Simulation summary

Q: What does BSE on r2SCAN give for monoclinic (NO)(BF4) [No. 5]?
A: The linear dichroism of the N K edge is 25.763 Mb and the depth of the N K edge's first peak under the conduction band by the Bethe-Salpeter equation is 9.4 eV.

Task: estimate the BSE on r2SCAN result for rhombohedral (HF)3(NF3) [No. 146].
Answer: linear dichroism of the N K edge 15.295 Mb and depth of the N K edge's first peak under the conduction band by the Bethe-Salpeter equation 9.5 eV